DFT results

r2SCAN gives the (111) facet of Co1 Ir1 Ni1 Ti1 (Pmmm) (terminated by Co1 Ir1 Ni1 Ti1 over Co1 Ir1 Ni1 Ti1) a specific surface energy of 2.48 J m⁻².